First-principles data

We ran HSE06 on monoclinic KLiSi2O5 (space group P2_1, no. 4) and found that its unit cell volume (18 atoms) is 240.3 Å³ and its volume per atom is 13.35 Å³. We ran r²SCAN+rVV10 on Cs2AgNbSe4 (space group I-4) and found that its unit cell volume is 559.8 Å³ and its number of atoms in the cell is 16. When monoclinic KZnH3 (space group C2/c, no. 15) is calculated with r2SCAN, the unit cell volume is 1038 Å³, the number of formula units Z is 12 and the volume per atom is 17.30 Å³. We ran HSE06 on cubic perovskite LaAlO3 and found that its unit cell volume (5 atoms) is 53.86 Å³ and its volume per atom is 10.77 Å³. When NbTa2C2 (space group R-3m) is calculated with LDA, the cell volume V (hexagonal axes) is 187.5 Å³, the number of atoms in the cell is 15 and the volume per atom is 12.50 Å³. We ran AM05 on orthorhombic LuNiSi3 (space group Cmmm, no. 65) and found that its unit cell volume (Z = 4) is 306.2 Å³. When cubic CsGeBr3 (space group Pm-3m) is calculated with PBEsol, the unit-cell volume is 163.1 Å³ and the number of formula units Z is 1. When MgHg2Cd2Te5 (space group R3m) is calculated with r2SCAN, the unit cell volume (hexagonal axes) is 2105 Å³ and the number of formula units Z is 6. We ran PBE+D3(BJ) on trigonal MoWS2Se2 (space group P3m1, no. 156) and found that its volume of the conventional unit cell (12 atoms) is 222.4 Å³. When K3VO4 (space group I-42m) is calculated with PBEsol, the unit-cell volume is 317.1 Å³ and the number of atoms in the cell is 16. When rhombohedral CdHgSeTe (space group R3m, no. 160) is calculated with PBEsol, the conventional cell volume (hexagonal axes) is 376.8 Å³, the number of atoms in the cell is 12 and the volume per atom is 31.40 Å³. When monoclinic Th3BSe2 (space group C2/m, no. 12) is calculated with r²SCAN+rVV10, the unit cell volume is 601.9 Å³ and the number of atoms in the cell is 24.